DFT results

| Compound | Symmetry | System | Functional | Remark | Result |
|---|---|---|---|---|---|
| NdCuW$_2$O$_8$ | P-1 | CB electrons | r²SCAN with spin–orbit coupling | - | S (300 K, doping 1e+18 cm⁻³) -614 μV K⁻¹; S (300 K, doping 1e+19 cm⁻³) -416 μV K⁻¹; S (300 K, doping 1e+20 cm⁻³) -222 μV K⁻¹; S (300 K, doping 1e+21 cm⁻³) -67 μV K⁻¹ |
| NbCo$_9$Al$_2$ | P4/mmm | - | r2SCAN | - | lightness in the CIE L*a*b* color space 79; CIELAB red-green coordinate a* 4; CIE 1976 b* coordinate 0.00; CIELAB chroma 4 |
| Ba10(PO4)6S | P-3 | - | HSE06 | - | calculated electronic band gap 4.2 eV |
| Y$_2$RhIr$_3$Ga$_4$ | P-4m2 | - | r2SCAN | - | Im ε$_{inter}$ at ħω = 3 eV 13; Im ε$_{inter}$ at ħω = 5 eV 6.7 |
| Y3Zn4Al7 | C2/m | - | r2SCAN | metallic, and in good metals electrons carry most of the heat | B/G ratio 1.45; P-wave velocity V$_P$ 5.96 km/s; shear-wave speed c$_s$ 3.57 km/s; mean sound speed 3.95 km/s; characteristic Debye temperature Θ 446 K; minimum phonon thermal conductivity 1.0 W/(m·K) |
| Fe$_2$Ge | I4/mmm | - | r2SCAN | - | ρλ along the worst axis 8.52 ×10⁻¹⁶ Ω m²; degree of spin polarization of the current 41 % |
| SrGeV2O8 | C2/c | electrons | r²SCAN with spin–orbit coupling | - | S (900 K, doping 1e+18 cm⁻³) -804 μV K⁻¹; S (900 K, doping 1e+19 cm⁻³) -605 μV K⁻¹; S (900 K, doping 1e+20 cm⁻³) -406 μV K⁻¹; S (900 K, doping 1e+21 cm⁻³) -204 μV K⁻¹ |
| Fr$_2$CaBr$_2$Cl$_2$ | I4/mmm | - | r²SCAN+rVV10 | - | Br 4p PDOS per atom integrated over occupied states 5.8; Br 4p-band center vs. VBM (occupied states) -0.38 eV; Cl 3p PDOS per atom integrated over occupied states 5.8; Cl 3p-band center vs. VBM (occupied states) -1.55 eV |
| CsAgZnS2 | Cmme | - | r²SCAN+rVV10 | - | E$_{hull}$ 0.0 meV/atom; cohesion energy 3.29 eV/atom; theoretical density 4.80 g/cm^3 |
| Mg2HgZn2Se5 | I-4m2 | (100) surface, 8.3 Å film | r2SCAN | - | surface electron affinity (EA) 4.0 eV |
| ZnSnCl$_6$ | R-3 | with the lattice vectors of CdSnCl$_6$ | SevenNet-l3i5 (machine-learned potential) | - | softest optical mode frequency at q = 0 (negative if unstable) -51.31 cm^-1 |
| NiCrTe$_4$ | C2/m | - | r²SCAN+rVV10 | metallic, and in good metals electrons carry most of the heat | B/G ratio 3.00; P-wave velocity V$_P$ 2.88 km/s; shear-wave speed c$_s$ 1.38 km/s; mean sound speed 1.55 km/s; characteristic Debye temperature Θ 159 K; minimum phonon thermal conductivity 0.37 W/(m·K) |
| ZnAl$_2$ | P-3m1 | - | r2SCAN | - | density of electronic states at ε$_F$ 0.33 per eV per atom |
| amorphous GeAsSe (atomic ratio Ge:As:Se = 50:16:34) | - | - | r²SCAN+rVV10 | a learned potential made the glass | density (d) 4.889 g/cm^3; Young's modulus (Y) 39.090 GPa; mean coordination number ⟨r⟩ 3.163; mean bond length 2.477 Å; ΔE$_{form}$ -0.031 eV/atom |
| BaMo$_2$O$_4$(PO$_4$)$_2$ | P2$_1$/c | - | r2SCAN | - | Ba 5p PDOS per atom integrated over occupied states 5.9; Ba 5p-band center vs. VBM (occupied states) -9.89 eV; Mo 4d PDOS per atom integrated over occupied states 3.4; Mo 4d-band center vs. VBM (occupied states) -3.89 eV; P 3p PDOS per atom integrated over occupied states 1.0; P 3p-band center vs. VBM (occupied states) -4.93 eV |
| CoRh$_2$ | P-3m1 | - | r2SCAN | - | mean Bader effective charge Q$_B$ of Co 0.34 e; mean Bader effective charge Q$_B$ of Rh -0.17 e |